First-principles data

[PET-OMat-S (machine-learned potential)] Zr3C4 in Immm, #71: cell volume V = 171.3 Å³, number of atoms in the cell = 14
[r²SCAN] Pt2Y5Sb in I4/mcm, #140: cell volume V (Z = 4) = 821.8 Å³, volume per atom = 25.68 Å³
[SevenNet-0 (machine-learned potential)] Au6PtCoMn in Cm, #8: cell volume = 301.4 Å³, number of atoms in the cell = 18, volume per atom = 16.75 Å³
[PBEsol] Sn2CaGe2 in C2/m, #12: unit-cell volume (Z = 2) = 254.2 Å³
[r²SCAN] ZrPd8 in I4/mmm: cell volume V = 277.5 Å³, number of formula units Z = 2, volume per atom = 15.41 Å³
[r²SCAN] SnVTi in I4mm, #107: cell volume V = 103.6 Å³, number of atoms in the cell = 6
[PBE] Sc2AlN3 in C2/m: unit cell volume (24 atoms) = 254.9 Å³
[r²SCAN] InPtCu2 in I4/mmm, #139: volume of the conventional unit cell = 117.3 Å³, number of formula units Z = 2